Computed values

formula	symmetry	case	method	electronic specific-heat coefficient γ [mJ/(mol K²)]
Cr3N2(0001) slab	R-3c	9.4 Å thick layer	PBEsol+DMFT	12.995
YNiGe2	Cmcm	-	PBEsol+DMFT	4.388
InPd4Sb3	Imm2	-	PBEsol+DMFT	7.072
K4PdP2	R-3m	-	PBEsol+DMFT	11.501